Simulation summary

crystal  symmetry  method  remark  result
B4HfMg  Immm, No. 71  DFT-r2SCAN  -  unit cell volume (12 atoms) 117.2 Å³
CaAg2S2  P-3m1  DFT-PBEsol  -  unit cell volume (Z = 1) 99.07 Å³; volume per atom 19.81 Å³
Ga3Mn4Ti2  C2/m, No. 12  DFT-r2SCAN  -  unit cell volume 269.1 Å³; number of formula units Z 2
Pb2Pd  I4/mcm, No. 140  DFT-r2SCAN  -  unit cell volume (Z = 4) 283.6 Å³; volume per atom 23.63 Å³
Xe  Fm-3m, No. 225  PET-OMAD-S+D3(BJ) (machine-learned potential)  -  unit cell volume 220.4 Å³; number of atoms in the cell 4
Fe5SiSn2  Cmmm, No. 65  DFT-PBEsol  not the ground state  unit cell volume 200.4 Å³; number of formula units Z 2; volume per atom 12.52 Å³
CuAu-ordered In0.5Ga0.5P  P-4m2, No. 115  PBE+D3  -  unit cell volume (4 atoms) 94.06 Å³; volume per atom 23.52 Å³
Sc2Se5O13  P-1  DFT-r2SCAN  -  unit cell volume (40 atoms) 554.0 Å³; volume per atom 13.85 Å³
anatase O2Ti  -  DFT-PBEsol  -  unit cell volume (12 atoms) 136.2 Å³
AcF3  P63/mmc, No. 194  DFT-r2SCAN  -  unit cell volume (Z = 2) 121.1 Å³
CGaV2  P63/mmc, No. 194  r2SCAN+D3(BJ)-ATM+SOC  -  unit cell volume 93.35 Å³; number of formula units Z 2
N2TaV  Imm2, No. 44  PW91  -  unit cell volume 79.40 Å³; number of atoms in the cell 8
K3TaTe4  Pnma, No. 62  r2SCAN+rVV10  -  unit cell volume 1234 Å³; number of atoms in the cell 32
CrF8Mn2Na  Cmmm, No. 65  r2SCAN+U  -  unit cell volume (24 atoms) 306.0 Å³; volume per atom 12.75 Å³
CuSnY  P63mc, No. 186  DFT-r2SCAN  -  unit cell volume (Z = 2) 129.1 Å³; volume per atom 21.51 Å³
VSnO2  R-3m  DFT-PBEsol  -  unit cell volume (hexagonal axes) 159.8 Å³; number of atoms in the cell 12
ScTe  P63/mmc  optB88-vdW  -  unit cell volume 204.2 Å³; number of atoms in the cell 8
Ni7Pd2  Immm, No. 71  DFT-r2SCAN  -  unit cell volume (18 atoms) 210.2 Å³; volume per atom 11.68 Å³
CoInMnNi  F-43m, No. 216  DFT-PBEsol  -  unit cell volume 209.5 Å³; number of formula units Z 4
O7P2Ru  P21, No. 4  r2SCAN+rVV10  -  unit cell volume (Z = 2) 250.4 Å³; volume per atom 12.52 Å³
Ir3Y  C2/m, No. 12  r2SCAN+rVV10  -  unit cell volume 416.8 Å³; number of atoms in the cell 24
Al4MgPt2  R-3m, No. 166  DFT-r2SCAN  -  unit cell volume (hexagonal axes, Z = 3) 335.4 Å³
F2RuY2  I4/mmm, No. 139  DFT-PBEsol  -  unit cell volume (Z = 2) 157.7 Å³
CN3Nb2W2  Amm2, No. 38  DFT-PBEsol  -  unit cell volume 166.3 Å³; number of atoms in the cell 16